S6TiZr [Pm] by SCAN+rVV10 → ΔEf -1.34 eV atom⁻¹
amorphous Ge50As14Te26Se10 by r2SCAN+rVV10 (remark: a learned potential made the glass) → mass per unit volume 5.234 g/cc, elastic modulus (E) 35.171 GPa, mean coordination 3.167, avg. bond length 2.565 Å, formation energy per atom 0.053 eV atom⁻¹